Simulation summary

We ran MS-B86bl on tetragonal calcium mercury germanide (Ca2HgGe) (I4/mmm) and found that its unit cell volume (8 atoms) is 209.6 Å³.
When trigonal gallium aluminum nitride (GaAl2N3) (P3m1) is calculated with DFT (PBEsol), the unit cell volume is 64.66 Å³, the number of formula units Z is 1 and the volume per atom is 10.78 Å³.
We ran WC on Ca3PBrCl2 (P4/mmm) and found that its unit cell volume is 184.2 Å³ and its number of atoms in the cell is 7.
When NaTaSe2 (P-6m2) is calculated with SCAN+rVV10, the unit cell volume (Z = 1) is 79.70 Å³ and the volume per atom is 19.93 Å³.
We ran PET-OMat-S (machine-learned potential) on monoclinic GeSi3Ti3Zr (Pm) and found that its unit cell volume (8 atoms) is 128.1 Å³.
When pyrite-type CdSe2 (Pa-3) is calculated with r2SCAN+rVV10, the unit cell volume (12 atoms) is 292.7 Å³.
When tetragonal hafnium tantalum silicide (HfTa5Si4) (P4/m) is calculated with optPBE-vdW, the unit cell volume (10 atoms) is 163.1 Å³.
When orthorhombic HgSTe3Zn3 (Amm2) is calculated with r2SCAN+rVV10, the unit cell volume is 437.5 Å³, the number of atoms in the cell is 16 and the volume per atom is 27.34 Å³.